rhombohedral Fe2VAl [R3m, #160] was studied in r2SCAN, harmonic, where its band-edge frequency ratio f_upper/f_lower of the first phononic bandgap calculated with r2SCAN (1 if no gap exists) equals 1, its phonon zero-point energy computed with the r2SCAN functional equals 53.7 meV/atom and its harmonic vibrational entropy at 298 K from r2SCAN equals 78.8 J/(mol K). Within PBEsol+DMFT, KCo2S2 [I4/mmm] is found to have a Sommerfeld coefficient of 76.75 mJ/(mol K²). Ta2CoAu [P4mm] was studied in r2SCAN meta-GGA, where its energy above the ground-state hull equals 106 meV/atom, its E_coh equals 6.09 eV per atom, its N(E_F) equals 0.38 per eV per atom, its band value of the electronic specific heat coefficient equals 3.60 mJ/(mol K²), its density ρ equals 16.12 g/cm³ and its ΔH_f (incl. SOC) equals -0.096 eV per atom. Within self-consistent phonons (a learned potential corrected by r2SCAN, on DFT's structure as the potential relaxed it when warm), A15 Nb3Al (temperature: 77) is found to have a lattice vibrational entropy at T = 77 K (SCPH, ML force field corrected to r2SCAN) of 32.0 J/(mol K). Within r2SCAN meta-GGA, rhombohedral Mg7Pd [R-3m, #166] is found to have an energy above the ground-state hull of 58 meV/atom, an E_coh of 2.17 eV per atom, a N(E_F) of 0.29 per eV per atom, a band value of the electronic specific heat coefficient of 5.52 mJ/(mol K²) and a density ρ of 2.86 g/cm³. monoclinic Co2Rh5Pt5 [C2/m, #12] was studied in r2SCAN meta-GGA, where its energy above the ground-state hull equals 25 meV/atom, its E_coh equals 5.48 eV per atom, its N(E_F) equals 1.08 per eV per atom, its band value of the electronic specific heat coefficient equals 30.7 mJ/(mol K²), its density ρ equals 15.76 g/cm³ and its ΔH_f (incl. SOC) equals -0.058 eV per atom. cubic YAg3Ti4O12 [Im-3, #204] was studied in r2SCAN meta-GGA, where its isochoric heat capacity C_V at T = 50 K equals 78 J/(mol K), its isochoric heat capacity C_V at T = 100 K equals 188 J/(mol K), its isochoric heat capacity C_V at T = 200 K equals 336 J/(mol K), its isochoric heat capacity C_V at T = 298 K equals 406 J/(mol K), its isochoric heat capacity C_V at T = 600 K equals 472 J/(mol K) and its isochoric heat capacity C_V at T = 1000 K equals 488 J/(mol K). Within r2SCAN meta-GGA, monoclinic Sc8Co2Al [C2/m, #12] is found to have an energy above the ground-state hull of 98 meV/atom, an E_coh of 4.23 eV per atom, a N(E_F) of 0.83 per eV per atom, a band value of the electronic specific heat coefficient of 21.6 mJ/(mol K²) and a density ρ of 3.61 g/cm³. Within r2SCAN meta-GGA, hexagonal La3IrGa3Si2 [P-62m, #189] is found to have an energy above the ground-state hull of 168 meV/atom, an E_coh of 4.84 eV per atom, a N(E_F) of 0.27 per eV per atom, a band value of the electronic specific heat coefficient of 5.67 mJ/(mol K²), a density ρ of 7.34 g/cm³ and a ΔH_f (incl. SOC) of -0.755 eV per atom. cubic TaPd7 [Fm-3m, #225] was studied in PBEsol+DMFT, where its Sommerfeld coefficient equals 9.440 mJ/(mol K²). tetragonal HfTiN2O [I4mm, #107] was studied in DFT (PBEsol), where its lowest Γ-point phonon frequency excluding acoustic modes (imaginary reported as negative) equals 174.5 cm⁻¹, its average linear CTE at 300 K equals 1.280 10⁻⁶/K, its thermodynamic Grüneisen parameter γ_th at 300 K equals 0.333, its heat capacity C_p at 300 K equals 91.35 J/(mol K) and its S at 298.15 K equals 93.35 J/(mol K). hexagonal ScHfPd4Ga2 [P-6m2, #187] was studied in r2SCAN meta-GGA, where its energy above the ground-state hull equals 26 meV/atom, its E_coh equals 4.87 eV per atom, its N(E_F) equals 0.57 per eV per atom, its band value of the electronic specific heat coefficient equals 10.72 mJ/(mol K²), its density ρ equals 9.69 g/cm³ and its ΔH_f (incl. SOC) equals -0.811 eV per atom.